- zincblende CdSe, antisite Se on the Cd sublattice, in the growth that favours it most: r2SCAN+rVV10 with HSE06 band edges formation energy (charge +2, Fermi level at VBM) 0.82 eV, formation energy (charge +1, Fermi level at VBM) 0.94 eV, formation energy (charge 0, Fermi level at VBM) 1.47 eV, formation energy (charge -1, Fermi level at VBM) 2.87 eV, formation energy (charge -2, Fermi level at VBM) 4.38 eV